First-principles data

Task: estimate the r2SCAN meta-GGA result for Na₃Ca₃ReO₈ (R3̄m, no. 166).
Answer: hole eff. mass (ab plane) 1.8 mₑ and hole effective mass along the c axis 13 mₑ

Task: estimate the r2SCAN meta-GGA result for Na₃In₃OsO₈ (R3̄m, no. 166).
Answer: hole eff. mass (ab plane) 2.9 mₑ

Task: estimate the r2SCAN meta-GGA result for Y₃IrO₇ (P2₁/m, no. 11).
Answer: mh* along b 2.4 mₑ and hole effective mass along the c axis 5.3 mₑ

Task: estimate the r²SCAN+rVV10 result for RbAgMnSe₂ (Cmme, no. 67).
Answer: hole effective mass along [100] 1.2 mₑ, mh* along b 2.6 mₑ and hole effective mass along the c axis 3.3 mₑ

Q: What does r²SCAN+rVV10 give for C₁₈H₄₈GeSi₄ (R3, no. 146)?
A: The hole eff. mass (ab plane) is 13 mₑ and the hole effective mass along the c axis is 10 mₑ.

Q: What does r²SCAN+rVV10 give for C10H17N3O5S (P21)?
A: The hole effective mass along [100] is 2.0 mₑ.

Q: What does r²SCAN+rVV10 give for K2TlPaTe4 (P2/m)?
A: The hole effective mass mh* at 7° from the (001) normal is 0.41 mₑ, the mh* along b is 0.82 mₑ and the hole eff. mass (7° from a) is 2.9 mₑ.

Q: What does r²SCAN+rVV10 give for K4GaBr7 (C2)?
A: The hole effective mass along [100] is 4.2 mₑ and the mh* along b is 16 mₑ.